| formula | space group | method | unit cell volume (Z = 2) [Å³] |
|---|---|---|---|
| WMo10 | C2/m, #12 | EAM (force field) | 344.8 |